Computed values

LDA predicts that PbTiO3 in P4mm has a largest e33 over all crystal orientations of 7.06 C/m², a maximum longitudinal piezoelectric coefficient d33 of 84.9 pC/N, a largest g33 over all crystal orientations of 127.9 mV m/N, a maximum shear piezoelectric coefficient of 104.7 pC/N, a hydrostatic charge constant (dh) of 56.2 pC/N and a maximum electromechanical coupling coefficient k_t² of 51.0 %.

r2SCAN+rVV10 predicts that NaSn4P3O12 in R3c has a largest e33 over all crystal orientations of 0.29 C/m², a hydrostatic charge constant (dh) of 0.0 pC/N, a lowest eigenvalue of the piezoelectric strain tensor d_3jk (field along polar axis 3) of -1.7 pC/N and a maximum effective transverse piezoelectric coefficient e31,f of 0.35 C/m².

r2SCAN predicts that RbHClF in Pmn21 has a largest e33 over all crystal orientations of 0.36 C/m² and a maximum effective transverse piezoelectric coefficient e31,f of 0.33 C/m².